Simulation summary

| crystal | space group | case | functional | magnetic moment [μB per atom] |
|---|---|---|---|---|
| CuAuC2N2 | P6/mmm, no. 191 | - | DFT (PBEsol) | 0.00 |
| Li7BaCd2 | P6/mmm | - | r2SCAN meta-GGA | 0.00 |
| In3ZnBa | I4mm, no. 107 | - | r2SCAN meta-GGA | 0.00 |
| SnMg2P2Te | I-4m2, no. 119 | - | r2SCANh | 0.00 |
| AuLa3 | P4/mmm, no. 123 | - | r2SCAN meta-GGA | 0.29 |
| AgO | Cccm, no. 66 | - | r2SCAN+rVV10 | 0.00 |
| SrMgC2O6 | R32, no. 155 | - | HSE06 hybrid DFT | 0.00 |
| Lu5B3O18C3 | P3, no. 143 | - | r2SCAN meta-GGA | 0.00 |
| CuBr2 | C2/c, no. 15 | - | rev-vdW-DF2 | 0.00 |
| Ti2Cu2SiP | P4mm | - | r2SCAN meta-GGA | 0.00 |
| Sr2GaO5B | C2, no. 5 | - | r2SCAN+U | 0.00 |
| CuBe3 | P63/mmc | - | DFT (PBE) | 0.00 |
| MoS2 | P-3m1 | - | DFT (PBE) | 0.00 |
| Pt2AgTi | P-6m2, no. 187 | constrained to the TiAgAl2 lattice | DFT-LDA | 0.00 |
| Mo2W6TaAs | P4/nmm, no. 129 | - | r2SCAN meta-GGA | 0.00 |
| BaGa2Se4 | Cccm | - | HSEsol | 0.00 |